DFT results

rhombohedral boron nitride was studied in r2SCAN+D4, where its lowest optical vibration equals 770 cm⁻¹, its highest vibration at Γ, with the longitudinal shift equals 1624 cm⁻¹ and its total width of the hyperbolic ranges equals 310 cm⁻¹.

CaPb2Cl6 [Immm, #71] was studied in r2SCAN+rVV10, where its lowest optical vibration equals 37 cm⁻¹ and its top vibration frequency equals 238 cm⁻¹.

cubic perovskite lithium barium fluoride was studied in r2SCAN+rVV10, where its lowest optical vibration equals 148 cm⁻¹, its highest vibration at Γ, with the longitudinal shift equals 511 cm⁻¹ and its frequency of Li in step with its own copies equals 401 cm⁻¹.

2H-molybdenum disulfide [P63/mmc, #194] was studied in r2SCAN+rVV10, where its lowest optical vibration equals 31 cm⁻¹ and its highest vibration at Γ, with the longitudinal shift equals 474 cm⁻¹.

Within r2SCAN+rVV10, tin(II) oxalate [C2/c, #15] is found to have a lowest optical vibration of 65 cm⁻¹, a highest vibration at Γ, with the longitudinal shift of 1720 cm⁻¹, a total width of the hyperbolic ranges of 407 cm⁻¹ and a lowest polar vibration of 88 cm⁻¹.

Within r2SCAN+rVV10, Sr3Ru(CN)4 [P1, #1] is found to have a lowest optical vibration of 40 cm⁻¹, a highest vibration at Γ, with the longitudinal shift of 1917 cm⁻¹, a total width of the hyperbolic ranges of 446 cm⁻¹ and a lowest polar vibration of 40 cm⁻¹.

Within r2SCAN+rVV10, Li2TeCl6 [P42/mnm, #136] is found to have a lowest optical vibration of -27 cm⁻¹.

CsClO2 [Cmcm, #63] was studied in r2SCAN+rVV10, where its lowest optical vibration equals 29 cm⁻¹, its highest vibration at Γ, with the longitudinal shift equals 887 cm⁻¹, its total width of the hyperbolic ranges equals 187 cm⁻¹ and its lowest polar vibration equals 86 cm⁻¹.

Within r2SCAN+rVV10, gallium oxide [Cmc21, #36] is found to have a lowest optical vibration of 105 cm⁻¹, a highest vibration at Γ, with the longitudinal shift of 943 cm⁻¹ and a total width of the hyperbolic ranges of 320 cm⁻¹.

Within r2SCAN+rVV10, Cs5CuI4 [P4/m, #83] is found to have a lowest optical vibration of 35 cm⁻¹, a highest vibration at Γ, with the longitudinal shift of 92 cm⁻¹ and a frequency of Cu in step with its own copies of 53 cm⁻¹.

Within r2SCAN+rVV10, CsYCdSe3 [Cmcm, #63] is found to have a lowest optical vibration of 40 cm⁻¹, a highest vibration at Γ, with the longitudinal shift of 225 cm⁻¹, a total width of the hyperbolic ranges of 102 cm⁻¹ and a lowest polar vibration of 55 cm⁻¹.

Within r2SCAN+rVV10, Bi2MoO6 [Aea2, #41] is found to have a lowest optical vibration of -67 cm⁻¹ and a highest vibration at Γ, with the longitudinal shift of 962 cm⁻¹.

tin sesquioxide [Pmn21, #31] was studied in r2SCAN+rVV10, where its lowest optical vibration equals 67 cm⁻¹, its highest vibration at Γ, with the longitudinal shift equals 757 cm⁻¹ and its total width of the hyperbolic ranges equals 398 cm⁻¹.

AgZn2InTe4 [I-42m, #121] was studied in r2SCAN+rVV10, where its lowest optical vibration equals 40 cm⁻¹ and its highest vibration at Γ, with the longitudinal shift equals 192 cm⁻¹.

KNbB2O6 [Pmn21] was studied in r2SCAN+rVV10, where its lowest optical vibration equals 9 cm⁻¹, its highest vibration at Γ, with the longitudinal shift equals 1530 cm⁻¹, its total width of the hyperbolic ranges equals 741 cm⁻¹ and its lowest polar vibration equals 68 cm⁻¹.

BiInTe3 [R3m, #160] was studied in r2SCAN+rVV10, where its lowest optical vibration equals 34 cm⁻¹ and its highest vibration at Γ, with the longitudinal shift equals 159 cm⁻¹.